DFT results

When Ca3Ir2Ga4 (space group C2/m) is calculated with r2SCAN, the reflectivity at 450 nm is 49 %, the reflectivity at 550 nm is 47 %, the reflectivity at 633 nm is 47 % and the reflectivity at 650 nm is 48 %.
We ran r2SCAN on Y3Ni4Ge4 (space group Immm) and found that its reflectivity at 450 nm is 47 %, its reflectivity at 550 nm is 43 %, its reflectivity at 633 nm is 48 % and its reflectivity at 650 nm is 49 %.
We ran r2SCAN on Ca6MgNi (space group R-3m) and found that its reflectivity at 450 nm is 63 %, its reflectivity at 550 nm is 68 %, its reflectivity at 633 nm is 76 % and its reflectivity at 650 nm is 77 %.
When Y2Rh5Sb2 (space group P4/mmm) is calculated with r2SCAN, the reflectivity at 450 nm is 55 %, the reflectivity at 550 nm is 57 %, the reflectivity at 633 nm is 57 % and the reflectivity at 650 nm is 56 %.